{"compound": "K3Ta3O12B2", "space_group": "P-62m", "system": "at 300 K", "method": "DFT (r2SCAN)", "lattice thermal conductivity along the a axis [W/m-K]": 1.3, "κ_L along b [W/m-K]": 1.3, "lattice thermal conductivity along the c axis [W/m-K]": 4.2}
{"compound": "holmium ferrite", "space_group": "Pnma", "system": "at 300 K", "method": "r2SCAN+U", "κ_lat [W/m-K]": 5.4, "lattice thermal conductivity without isotope scattering [W/m-K]": 5.4, "lattice thermal conductivity including grain-boundary scattering (100 nm grains) [W/m-K]": 3.5, "lattice heat diffusivity [mm²/s]": 1.8, "volumetric heat capacity at constant volume [MJ/(m³ K)]": 2.95, "C_v-weighted anharmonic phonon linewidth as % of frequency": 2.5}
{"compound": "UCs4Se5", "space_group": "I4", "system": "at 300 K", "method": "r2SCAN+rVV10", "lattice thermal conductivity along the a axis [W/m-K]": 0.49, "κ_L along b [W/m-K]": 0.49, "lattice thermal conductivity along the c axis [W/m-K]": 0.69}
{"compound": "BaFe2P2O8", "space_group": "P1", "system": "at 600 K", "method": "r2SCAN+U", "lattice thermal conductivity along the a axis [W/m-K]": 2.0, "κ_L along b [W/m-K]": 2.1, "lattice thermal conductivity along the c axis [W/m-K]": 1.2}
{"compound": "knebelite (FeMnSiO4)", "system": "at 300 K", "method": "r2SCAN+U", "κ_lat [W/m-K]": 3.8, "lattice thermal conductivity without isotope scattering [W/m-K]": 3.8, "lattice thermal conductivity including grain-boundary scattering (100 nm grains) [W/m-K]": 3.1, "lattice heat diffusivity [mm²/s]": 1.4, "volumetric heat capacity at constant volume [MJ/(m³ K)]": 2.66, "C_v-weighted anharmonic phonon linewidth as % of frequency": 3.2}
{"compound": "sodium yttrium sulfide", "space_group": "R-3m", "system": "at 600 K", "method": "DFT (r2SCAN)", "κ_lat [W/m-K]": 2.2, "lattice thermal conductivity without isotope scattering [W/m-K]": 2.2, "lattice thermal conductivity including grain-boundary scattering (100 nm grains) [W/m-K]": 1.9, "lattice heat diffusivity [mm²/s]": 1.2, "volumetric heat capacity at constant volume [MJ/(m³ K)]": 1.79, "C_v-weighted anharmonic phonon linewidth as % of frequency": 4.3}
{"compound": "Cr8FeZn3S16", "space_group": "R3m", "system": "at 600 K", "method": "DFT (r2SCAN)", "lattice thermal conductivity along the a axis [W/m-K]": 6.5, "κ_L along b [W/m-K]": 6.5, "lattice thermal conductivity along the c axis [W/m-K]": 7.5}
{"compound": "Ag2ThP2", "space_group": "P-3m1", "system": "at 300 K", "method": "DFT (r2SCAN)", "κ_lat [W/m-K]": 2.9, "lattice thermal conductivity without isotope scattering [W/m-K]": 2.9, "lattice thermal conductivity including grain-boundary scattering (100 nm grains) [W/m-K]": 2.1, "lattice heat diffusivity [mm²/s]": 1.5, "volumetric heat capacity at constant volume [MJ/(m³ K)]": 1.85, "C_v-weighted anharmonic phonon linewidth as % of frequency": 2.0}